DFT results

| Crystal | Space group | Method | Remark | Result |
|---|---|---|---|---|
| H₂Li₂PdPt | No. 47 | r2SCAN meta-GGA | - | unit-cell volume 58.98 Å³; number of formula units Z 1; volume per atom 9.830 Å³ |
| O₇V₃ | No. 11 | r2SCAN+U | - | cell volume V 305.0 Å³; number of atoms in the cell 20 |
| Hf₃RhS₆ | No. 148 | MACE-MPA-0 (machine-learned potential) | - | volume of the unit cell (hexagonal axes) 585.4 Å³; number of atoms in the cell 30 |
| C₄GeSi₃Sn₂ | No. 160 | PET-OMAD-S (machine-learned potential) | - | unit-cell volume (hexagonal axes) 431.5 Å³; number of formula units Z 3 |
| C3H12GaN | R3m | PBEsol+D3(BJ) | - | volume of the conventional unit cell (hexagonal axes, Z = 3) 444.0 Å³ |
| NbPdS₆Ta | No. 8 | HSE06+D3(BJ) | - | cell volume V (18 atoms) 325.5 Å³ |
| CoNa₂Te₂ | No. 72 | r2SCAN+rVV10 | - | conventional cell volume 545.2 Å³; number of atoms in the cell 20 |
| MgMnV2O6 | Cm | r2SCAN+U | - | unit cell volume (20 atoms) 287.4 Å³ |
| MnN₂V | No. 63 | r2SCAN meta-GGA | - | cell volume 141.8 Å³; number of formula units Z 4; volume per atom 8.860 Å³ |
| LaScO3 | P-6m2 | rev-vdW-DF2 | - | unit cell volume 93.23 Å³; number of formula units Z 1 |
| Al₂As₅Ga₃InP | No. 8 | WC | - | unit-cell volume (24 atoms) 567.6 Å³ |
| BaGeMg₄Sb₂ | No. 166 | r2SCAN meta-GGA | - | volume of the unit cell (hexagonal axes, Z = 3) 679.7 Å³ |
| KNa₃Te₂ | No. 115 | DFT (PBEsol) | - | conventional cell volume (6 atoms) 210.2 Å³ |
| F₆Ni₂Sr | No. 162 | r2SCAN+rVV10 | - | cell volume V 122.7 Å³; number of atoms in the cell 9 |
| Co₈HfNb₃Ru₄ | No. 221 | r2SCAN meta-GGA | doubtful | unit cell volume (Z = 1) 221.3 Å³ |
| La5As4Sb | I4/mmm | r2SCAN meta-GGA | - | cell volume V (20 atoms) 617.5 Å³ |
| Co₃Pd₂Y | No. 182 | DFT (PBE) | - | volume of the unit cell (12 atoms) 182.0 Å³ |
| Al₂As₄BeGe₂ | No. 81 | r2SCAN+rVV10 | - | cell volume 1537 Å³; number of formula units Z 8; volume per atom 21.35 Å³ |
| Co₄K₁₀O₉ | No. 1 | r2SCAN+U | - | unit cell volume 438.4 Å³; number of formula units Z 1 |
| BiMg₃N | No. 194 | r2SCAN meta-GGA | - | volume of the conventional unit cell 188.8 Å³; number of formula units Z 2; volume per atom 18.88 Å³ |
| fcc Ag | - | DFT (PBE) | - | unit cell volume 71.24 Å³; number of atoms in the cell 4 |
| CoNiSi4 | P4/mmm | GFN1-xTB (tight binding) | - | unit cell volume 84.98 Å³; number of formula units Z 1; volume per atom 14.16 Å³ |
| NTi | No. 189 | DFT-LDA | - | volume of the unit cell 60.20 Å³; number of atoms in the cell 6; volume per atom 10.03 Å³ |
| SnO2 | P3221 | DFT (PBEsol) | - | unit cell volume (Z = 3) 150.0 Å³; volume per atom 16.67 Å³ |
| Al₄CuNiRu₆ | No. 156 | PET-OMat-S (machine-learned potential) | - | unit-cell volume (Z = 1) 166.7 Å³ |
| ZnO2 | I41/amd | DFT (PBEsol) | - | volume of the conventional unit cell (Z = 4) 141.1 Å³ |
| Ge₄SeTe₃ | No. 8 | HSE06 hybrid DFT | - | conventional cell volume 422.1 Å³; number of atoms in the cell 16 |
| S₂Se₂TaW | No. 12 | PBE+D3(BJ) | - | unit cell volume (Z = 2) 230.6 Å³ |
| C₂GeSbSc₄ | No. 187 | r2SCAN meta-GGA | - | cell volume V (8 atoms) 138.6 Å³ |
| Cl₆Cs₂IrRb | No. 225 | r2SCAN meta-GGA | - | cell volume V 1274 Å³; number of formula units Z 4; volume per atom 31.84 Å³ |
| Nb₄NiP | No. 97 | r2SCAN meta-GGA | - | unit cell volume 187.2 Å³; number of formula units Z 2 |
| elpasolite Cl₆Cs₂LiTm | - | r2SCAN meta-GGA | - | conventional cell volume 1134 Å³; number of formula units Z 4; volume per atom 28.36 Å³ |